DFT results

r2SCAN shifted to the HSE06 gap run on Sr2Sb2O2Se3 (No. 12) finished: n at 589 nm along the indicatrix axis 6° from the crystallographic c axis = 2.36, refractive index at 589 nm nearly normal to the bc plane = 5.03, index of refraction for b-polarized light (589 nm) = 5.89
r2SCAN+U shifted to the HSE06 gap run on CsHgNiF6 (No. 74) finished: index of refraction along a at a wavelength of 589 nm = 1.72, index of refraction for b-polarized light (589 nm) = 1.61, refractive index at 589 nm for light polarized along c = 1.70
r2SCAN shifted to the HSE06 gap with spin–orbit coupling run on NaLiTeCl6 (P-31c) finished: no(589 nm) = 2.18, refractive index at 589 nm for light polarized along c = 2.15
r2SCAN+rVV10 shifted to the HSE06 gap run on DyTmH2Cl4 (P-6m2) finished: no(589 nm) = 2.04, refractive index at 589 nm for light polarized along c = 1.91